Calculated properties

a-Ge37Sb6Si6Se36.7Te14.3 by HSE06 (remark: a learned potential made the glass) -> computed Eg (without band tails) 1.683 eV